Computed values

formula  symmetry  case  theory  result  experiment
Ca2Zn2AsS2Cl  Imm2  -  DFT (r2SCAN)  min. optical phonon freq. at Γ (imag. as negative) -138.4 cm^-1  -
YGaTe₃  Cmc2₁  -  r²SCAN+D3(BJ)  min. optical phonon freq. at Γ (imag. as negative) 25.34 cm^-1  -
ordered MgSe₀.₅Te₀.₅  R-3m  1 GPa  DFT (PBEsol)  min. optical phonon freq. at Γ (imag. as negative) 83.28 cm^-1  -
NaInSe₂  R-3m  -  DFT (PBEsol)  min. optical phonon freq. at Γ (imag. as negative) 93.43 cm^-1; mean phonon thermal conductivity κph at a temperature of 300 K 1.855 W/(m·K); κL perpendicular to c at 300 K 2.266 W/(m·K); lattice thermal conductivity in the c direction at 300 K 1.034 W/(m·K); Tr(κL)/3 at 300 K with zero isotopic mass variance 1.864 W/(m·K)  -
NiCuSb2  P-3m1  -2% biaxial strain in the (11-20) plane  DFT (r2SCAN)  min. optical phonon freq. at Γ (imag. as negative) 111.2 cm^-1  -
orthorhombic ZnSiN2  Pna21  +1.8% shear strain between [001] and [100]  DFT (r2SCAN)  min. optical phonon freq. at Γ (imag. as negative) 145.1 cm^-1; ⟨ε∞⟩ 4.795; polarization-averaged long-wavelength refractive index 2.190  ZnSiN2 (Pna21): refractive index = 2.179 (film, at 676.4 nm, in the basal plane, TE min guided mode, assumed to be n_x)
Au₂Ga  Fm-3m  -  BLYP  min. optical phonon freq. at Γ (imag. as negative) 79.20 cm^-1  -
HfSnO₄  Cmmm  5 GPa  DFT (r2SCAN)  min. optical phonon freq. at Γ (imag. as negative) 108.3 cm^-1; mean phonon thermal conductivity κph at a temperature of 300 K 36.76 W/(m·K); Tr(κL)/3 at 300 K with zero isotopic mass variance 37.51 W/(m·K)  -